Computed values

BLYP run on tetragonal Li₂Cu₂TiS₄ (space group I-42m) finished: volume of the unit cell = 374.0 Å³, number of atoms in the cell = 18
GGA-PBE run on Zr2Fe3Si (space group R-3m) finished: conventional cell volume (hexagonal axes) = 259.2 Å³, number of formula units Z = 3
LDA run on C49 HfSi2 (space group Cmcm) finished: unit cell volume (Z = 4) = 187.6 Å³
r²SCAN run on orthorhombic ScCoC₂ (space group Amm2) finished: cell volume = 83.36 Å³, number of formula units Z = 2
GGA-PBEsol run on tetragonal Sc₃IrRhPb (space group P4mm) finished: unit cell volume = 112.6 Å³, number of formula units Z = 1, volume per atom = 18.77 Å³
r²SCAN run on trigonal Pt₄Cu₂Se₃S₃ (space group P3m1) finished: cell volume = 217.4 Å³, number of atoms in the cell = 12
PET-OMAD-S (machine-learned potential) run on tetragonal ZnInGaTe₄ (space group I-4) finished: unit cell volume (14 atoms) = 434.3 Å³, volume per atom = 31.02 Å³
GGA-PBEsol run on hexagonal ZrReSi (space group P-62m) finished: volume of the unit cell (Z = 3) = 141.7 Å³, volume per atom = 15.75 Å³
GGA-PBEsol run on monoclinic Mg₃ZnSeTe₃ (space group Cm) finished: cell volume = 482.1 Å³, number of atoms in the cell = 16
AM05 run on rhombohedral Zr₂V₃Ir (space group R-3m) finished: cell volume (hexagonal axes) = 289.3 Å³, number of formula units Z = 3
r2SCAN+D4 run on triclinic AlSbI₅ (space group P-1) finished: unit-cell volume (Z = 2) = 585.8 Å³
PBEsol+D3 run on LaAu2ZnSi (space group I-4m2) finished: cell volume (10 atoms) = 195.1 Å³